{"compound": "FeO", "space_group": "I4/mmm", "method": "GGA-PBEsol", "remark": "not the ground state", "cell volume [Å³]": 38.69, "number of atoms in the cell": 4, "volume per atom [Å³]": 9.674}
{"compound": "CdZn3Se3Te", "space_group": "P3m1", "method": "optPBE-vdW", "unit cell volume [Å³]": 215.2, "number of formula units Z": 1}
{"compound": "rhombohedral Bi", "method": "PET-MAD-S 1.6 (machine-learned potential)", "unit-cell volume (hexagonal axes, 6 atoms) [Å³]": 220.8}
{"compound": "NaRa2ReO6", "space_group": "Fm-3m", "method": "MS-PBEl", "unit-cell volume [Å³]": 614.8, "number of atoms in the cell": 40}